Computed values

orthorhombic LaScO₃(010) slab (space group Pnma, #62), against: InP; HSE06, as a correction to r2SCAN+rVV10; surface ionisation energy by HSE06: 5.23 eV; surface electron affinity by HSE06: -0.63 eV
orthorhombic Bi1 Rb1 Te3 Zn1(010) slab (space group Cmcm, #63); HSE06, as a correction to r2SCAN+rVV10 (remark: about 1.6 eV more on a face of like energy); surface ionisation energy by HSE06: 3.50 eV; surface electron affinity by HSE06 at the most stable face: 2.64 eV
LiCuIn2Se4 (space group I-4), (101) surface; HSE06, as a correction to r2SCAN+rVV10 (remark: about 0.3 eV less on a face of like energy); surface ionisation energy by HSE06: 5.96 eV; surface electron affinity by HSE06 at the most stable face: 4.24 eV
diaspore (AlO(OH)) (space group Pnma), (010) surface; HSE06, as a correction to r2SCAN+rVV10 (remark: about 0.6 eV less on a face of like energy); surface ionisation energy by HSE06: 7.66 eV; surface electron affinity by HSE06: -0.08 eV
orthorhombic Mg1 Rb2 Se2 Si1 Te2(010) slab (space group Fmm2, #42); HSE06, as a correction to r2SCAN+rVV10; surface ionisation energy by HSE06: 3.87 eV; surface electron affinity by HSE06 at the most stable face: 1.28 eV